Formula  Space group  Functional  Result
NbWC₂  Pmm2  r²SCAN  unit-cell volume (4 atoms) 43.99 Å³; volume per atom 11.00 Å³
NdIrInGa4  P4/mmm  SevenNet-l3i5 (machine-learned potential)  volume of the conventional unit cell (7 atoms) 140.2 Å³
V₂SiGe₃  Amm2  PET-OMat-S (machine-learned potential)  volume of the conventional unit cell 172.5 Å³; number of formula units Z 2; volume per atom 14.38 Å³
Mo6C5  C2/m  MACE-MPA-0 (machine-learned potential)  volume of the unit cell (Z = 2) 251.8 Å³
Sr₂Ag₃Bi₃S₈  R-3m  r²SCAN  volume of the conventional unit cell (hexagonal axes, Z = 3) 1143 Å³
La₂YRu₃Si₆  C2/m  PBEsol  cell volume (Z = 2) 440.5 Å³
PbO₂  P4₂/mnm  PBEsol  unit-cell volume (6 atoms) 93.90 Å³; volume per atom 15.65 Å³
CsAgCu2Se2  P-31m  PBE  cell volume V 594.2 Å³; number of formula units Z 3; volume per atom 33.01 Å³
Pd₂ZrGa  Fm-3m  PBE0  volume of the conventional unit cell (Z = 4) 263.2 Å³; volume per atom 16.45 Å³
Ti₂S  P6₃/mmc  HSEsol  volume of the unit cell 91.95 Å³; number of atoms in the cell 6; volume per atom 15.33 Å³
HfTiPd₂Cu₂Al₂  P-4m2  PBEsol  cell volume V 117.4 Å³; number of formula units Z 1
clausthalite (PbSe)  -  PBEsol  unit cell volume (8 atoms) 227.3 Å³
Zr₂SiC  P6₃/mmc  r²SCAN  conventional cell volume (8 atoms) 129.8 Å³; volume per atom 16.22 Å³
fluorite-type Al₂Cu  -  PBEsol  unit cell volume (Z = 4) 187.3 Å³; volume per atom 15.61 Å³
Pd  Fm-3m  PBE  cell volume V (4 atoms) 61.17 Å³
Tl₂H₂Te  R-3m  r²SCAN+rVV10  conventional cell volume (hexagonal axes) 361.2 Å³; number of formula units Z 3
Zn2GaMoO5  P3m1  r²SCAN+U  unit cell volume 103.6 Å³; number of formula units Z 1
Pt₂CuLi  Fm-3m  r²SCAN  unit cell volume (Z = 4) 208.8 Å³
Al3In  I4/mmm  r²SCAN  cell volume 147.6 Å³; number of formula units Z 2
Sn₂GeSi  P-3m1  PBEsol  unit cell volume 220.8 Å³; number of formula units Z 2
Mn3Ir  Pm-3m  LAK  cell volume (Z = 1) 63.39 Å³; volume per atom 15.85 Å³
Ti2CS  P63/mmc  r²SCAN  unit-cell volume (Z = 2) 99.68 Å³
V₄MoAl  P4/mmm  PBEsol  unit cell volume 81.80 Å³; number of formula units Z 1
InO  I4/mmm  HSE06  conventional cell volume (Z = 4) 145.3 Å³